Compound, Space group, Theory, Result
scheelite GeHfO₄, -, HSE06, calculated min. direct gap 6.36 eV
cubic K(110)/orthorhombic YF₃(010) stack, -, r2SCAN+rVV10, shortest nearest-neighbor distance across the interface 2.64 Å; interfacial dipole 0.09 eV
HLaTe(112̄0) surface, #187, r²SCAN, surface energy per unit area 0.82 J m⁻²
Au₄Hf₃Sn₄, #121, r²SCAN, valence-band separation E_v1 − E_v2 0.40 eV
SrIr2, Fd-3m, r²SCAN, average volume per atom 19.0 Å³ per atom
SrPdGe3, I4mm, r2SCAN+rVV10, formation energy -0.58 eV per atom
InK₃O₆Sc₂, #12, r²SCAN, average volume per atom 13.9 Å³ per atom
Cr₃N₈Sr₈, #12, r²SCAN, stiffness matrix element C11 102 GPa; stiffness matrix element C12 40.6 GPa; stiffness matrix element C13 29.6 GPa; stiffness matrix element C22 132 GPa; stiffness matrix element C23 43.7 GPa; stiffness matrix element C33 113 GPa